We ran r²SCAN on Sc3In2N5 in C2/m and found that its lowest q = 0 optical phonon frequency ν_opt (minus sign if imaginary) is 117.3 1/cm, its κ_l,avg (300 K) is 11.48 W/m·K and its Tr(κ_L)/3 at room temperature with zero isotopic mass variance is 11.49 W/m·K. When the (110) surface plane of tetragonal Au5Cu3 in P4/mmm, tetragonal (slab thickness = 8.0 Å) is calculated with AM05, the work function Φ is 4.86 eV.